Q: What does HSE06 hybrid DFT give for SiS2 (I4_122, #98)?
A: The magnetic moment per atom is 0.00 μ_B/atom.

Task: estimate the r2SCAN+rVV10 with HSE06 band edges result for the Tm_i defect in TmCsS2 (R-3m, #166) (defect formation energy minimized over growth conditions).
Answer: energy of formation for net charge +3 with the electron chemical potential at the VBM -2.80 eV, energy of formation for net charge +2 with the electron chemical potential at the VBM -0.69 eV, energy of formation for net charge +1 with the electron chemical potential at the VBM 1.53 eV and energy of formation for net charge 0 with the electron chemical potential at the VBM 4.49 eV